Calculated properties

We ran DFT (r2SCAN) on Ca₂ScNbO₆ in C2/m and found that its cell volume per atom is 12.3 A^3/atom.